Simulation summary

With r²SCAN, we obtain for rhombohedral AlCTa₂ (R3m) a reflectance (λ = 450 nm) of 46 %, a reflectance (λ = 550 nm) of 45 %, a reflectance (λ = 633 nm) of 49 % and a reflectance (λ = 650 nm) of 48 %.

With r²SCAN, we obtain for tetragonal Fe₂V (I4/mmm) (remark: metallic, and in good metals electrons carry most of the heat) a bulk/shear modulus ratio of 1.64, a longitudinal elastic wave velocity (v_l) of 6.25 km/s, a shear-wave speed c_s of 3.62 km/s, an average speed of sound of 4.02 km/s, a Debye characteristic temperature of 519 K and an amorphous limit of the lattice thermal conductivity of 1.4 W/mK.